Formula	Symmetry	System	Theory	Result
L12-ordered NiPt₃(111)	-	terminated by NiPt₃ over NiPt₃	r2SCAN	outward displacement of the outermost Ni atoms relative to the slab centre -0.03 Å; outward displacement of the outermost Pt atoms relative to the slab centre 0.00 Å
LaRh₂P₂(100)	No. 129	terminated by LaRh₂P₂ over LaRh₂P₂	r2SCAN	outward displacement of the outermost La atoms relative to the slab centre 0.00 Å
MgV₄O₁₀(001)	No. 2	terminated by O over V	r²SCAN+U	outward displacement of the outermost O atoms relative to the slab centre -0.16 Å
C₂H₇N₄NaO₂(011)	No. 62	terminated by H over H₃N	r²SCAN+rVV10	outward displacement of the outermost H atoms relative to the slab centre -0.04 Å
YMg₁₀Ag₂(010)	No. 69	terminated by half a plane of Ag over 2 Mg	r2SCAN	outward displacement of the outermost Ag atoms relative to the slab centre -0.50 Å
Rb₂PuCl₅(010)	No. 62	terminated by Rb over Cl	r²SCAN+rVV10	outward displacement of the outermost Rb atoms relative to the slab centre -0.08 Å
Nb10Si6C	P-31m	(0001) surface, ending in half a plane of Nb over Nb3Si3	r2SCAN	outward displacement of the outermost Nb atoms relative to the slab centre -0.09 Å
LaIrSiP	P4/nmm	(113) surface, ending in P (out of LaP) over La (out of LaP) and Si	r2SCAN	outward displacement of the outermost P atoms relative to the slab centre -0.02 Å